r²SCAN predicts that inverse spinel MgGa2O4 in Imma (at 300 K) has a lattice thermal conductivity κ$_{L}$ of 30 W m-1 K-1, a phonon thermal conductivity of the isotopically pure crystal of 30 W m-1 K-1, a κ$_{lat}$ (grain size 100 nm) of 12 W m-1 K-1, a lattice thermal diffusivity (D$_{lat}$) of 10 mm²/s, a C$_{V}$ of 2.99 MJ/(m³ K) and a heat-capacity-weighted anharmonic phonon linewidth as a percentage of frequency of 1.1. As measured, MgGa2O4 (spinel, Fd-3m) has a thermal conductivity of 16.26 W/(m K) (single crystal, 298 K).
r2SCAN+rVV10 predicts that Ba3InSe4Br in I4/mcm (at 300 K) has a phonon thermal conductivity along the a axis of 0.52 W m-1 K-1, a κ$_{ph}$ ∥ b of 0.52 W m-1 K-1 and a lattice thermal conductivity κ$_{l}$ in the c direction of 0.53 W m-1 K-1.